Simulation summary

* ilmenite magnesium titanium trioxide, native O interstitial (O(i)), at the chemical potential limit most favorable to the defect: r²SCAN with HSE06 band edges (remark: further charges may be stable) formation energy with Fermi level in mid gap 3.07 eV